Compound  Space group  System  Functional  Remark  Result
Nb(110)/YAlO<sub>3</sub>(100) (orthorhombic perovskite structure)  -  -  r2SCAN+rVV10  this method failed a lab check: a work of adhesion's change between two substrates  ideal work of separation 1.85 J/m²; adhesion work (no more than twice the surface energy of the metal) 1.85 J/m²; θ<sub>c</sub> 105 degrees
HfBa<sub>2</sub>O<sub>4</sub>  I4/mmm  Cl-for-O substitution (Cl<sub>O</sub>), 4e (0, 0, 0.16), under optimal growth conditions for forming this defect  r2SCAN with HSE06 band edges  further charges may be stable  E<sub>form</sub> at the VBM (q = +1) -2.24 eV; E<sub>form</sub> at the VBM (q = 0) 2.61 eV
Ca2Pt4GaSn3  P-4m2  119Sn Mössbauer spectrum  DFT-r2SCAN  -  mean isomer shift δ with respect to CaSnO<sub>3</sub> or SnO<sub>2</sub> 1.60 mm/s
CoZn<sub>2</sub>SiO<sub>5</sub>  C2/m  -  r2SCAN+U  -  calculated smallest direct band-gap energy E<sub>g</sub>,dir 2.67 eV